crystal  symmetry  theory  shortest Fe–S bond length [Å]  shortest K–S bond length [Å]
FeK₆S₄  P6₃mc, #186  r²SCAN+rVV10  2.40  3.10